Zr₄Ir₄FeCoNi₂Al₄ (I-42m, tetragonal), +4.5% equibiaxial strain in (001); SevenNet-l3i5 (machine-learned potential); E_strained − E_unstrained: 1.884 meV/atom; direction-averaged in-plane stress σip (positive for tension): 0.243 GPa
LiNiN (Pmc2₁, orthorhombic); r²SCAN; Bader volume averaged over Li sites: 3.3 Å^3; Bader volume averaged over Ni sites: 18.3 Å^3; Bader volume averaged over N sites: 16.7 Å^3
MnCrF₄ (P2₁/c, monoclinic); r2SCAN+U; conduction-band effective mass: 0.89 m0
La₃NTeSe (P2₁/m, monoclinic); PET-OMAD-S (machine-learned potential); atomic volume: 29.6 Å3/atom
Cd₄OS₃ (Pmn2₁, orthorhombic), V_S, Wyckoff site 2a, (x, y, z) = (0, 0.15, 0.61), atomic chemical potentials minimizing the defect formation energy; r2SCAN with HSE06 band edges (remark: further charges may be stable); formation energy at the VBM for charge state +2: -1.77 eV; formation energy at the VBM for charge state 0: 1.13 eV
BaAg₂S₂ (I4/mmm, tetragonal); r²SCAN; sulfur electric field gradient (Vzz): 3.46 ×10²¹ V/m²; ηQ(S): 0.00; S quadrupolar coupling magnitude: 5.80 MHz; highest ν_NQR(S): 2.90 MHz
monoclinic strontium chromate(VI), V_O[0], Wyckoff position 4e at (0.33, 0.6, 0.02), O-rich limit; r²SCAN; energy of formation: 3.15 eV
chalcopyrite BeSiAs₂ (I-42d, tetragonal), Al_Si; r2SCAN with HSE06 band edges; acceptor ionization energy (0/-1): 0.06 eV; charge-state transition level (0/-1) under the CBM: 1.60 eV
diantimony triselenide (Fdd2, orthorhombic); PBEsol; computed bandgap: 0.67 eV [experimental value: Sb2Se3 (orthorhombic, Pnma): band gap 1.2 eV]
Hf₂Ni₂AlAs (I-42d, tetragonal), -1% uniaxial strain parallel to [001]; MACE-MPA-0 (machine-learned potential); atomic volume: 16.9 Å3/atom
LiCrV(P₂O₇)₂ (P1, triclinic); HSE06; maximum absolute local magnetic moment on Cr (atomic-sphere integration): 2.44 μ_B; maximum absolute local magnetic moment on V (atomic-sphere integration): 0.80 μ_B
FeCuB₂ (Imm2, orthorhombic); r²SCAN; min. optical phonon freq. at Γ (imag. as negative): 140.0 1/cm
Y₂Co₂Cu (Immm, orthorhombic); PBEsol; near-Fermi-level density of states (DOS, window half-width ≈ 0.2 eV): 0.896 states/eV per atom; spin polarisation near the Fermi level: -12.56 %; arithmetic mean of the Voigt and Reuss shear moduli: 36.29 GPa; modulus of elasticity (Hill average): 97.70 GPa; maximum site-projected spin moment: 0.236 μ_B; isotropic Poisson ratio (VRH): 0.346
Rb2Zn2AsP (P-6m2), As vacancy; r2SCAN+rVV10 with HSE06 band edges; number of unpaired electrons per defect of charge +1: 0.00; number of unpaired electrons per defect of charge 0: 1; number of unpaired electrons per defect of charge -1: 2
film of trigonal GeO₂(10-11) on cubic RuSi(100); r2SCAN+rVV10; smallest cross-interface atomic separation: 1.69 Å
HfPd6Pt (P4/mmm); r²SCAN; volume-normalised absorption cross-section of a small spherical particle in water over 400–700 nm: 12 μm²/μm³; volume-normalised absorption cross-section of a small spherical particle in water over 700–1350 nm: 5.2 μm²/μm³
trirutile copper(II) tantalate; r²SCAN; size of the spin moment per copper atom with spin-orbit interaction included: 0.72 μ_B; total spin mag. moment incl. SO coupling: 1.00 μB per formula unit
vanadium(III) oxyfluoride (P2₁/c, monoclinic); r2SCAN+U shifted to the HSE06 gap; direct optical absorption onset E_onset at 1 μm⁻¹: 3.94 eV; computed energy difference ΔE (absorption onset minus band gap): 0.03 eV; direct optical absorption onset E_onset at 10 μm⁻¹: 4.65 eV; α at 589 nm (direct transitions only): 0.00 per μm; ideal solar conversion efficiency of a 0.5 micron thick PV cell without phonon-assisted absorption: 0.0 %
K₃AgZn₂F₉ (P-3m1, trigonal); r²SCAN; mean Bader charge on potassium atoms: 0.90 e; mean Bader charge on silver atoms: 1.19 e; mean Bader charge on zinc atoms: 1.54 e; mean Bader charge on fluorine atoms: -0.78 e
NbMoSi2C4 (P3m1), P3m1 order with 10% unlike pairs; mBEEF (remark: doubtful: the average over energy may be far from the value at the Fermi level itself, and can even change the other way); near-Fermi-level density of states (DOS, window half-width ≈ 0.4 eV): 0.375 states/eV per atom
Rb2PuBr6 (P21/c); r2SCAN+U; computed minimum direct energy gap: 1.31 eV; computed Eg^SOC: 1.19 eV
ScNi₂Pt (P4/mmm, tetragonal); r²SCAN; color coordinate L*: 83; CIELAB a* (+ red, − green): -1; CIELAB b*: 3; metric chroma C*ab: 3
Cu3ZnGa2 (P4/mmm), on the lattice of Ir3ZnGa2; v2-sregTM; computed bandgap: 0.00 eV
sodium tetraselenophosphate (P-42₁c, tetragonal); r2SCAN+rVV10; magnetic moment: 0.00 μB per atom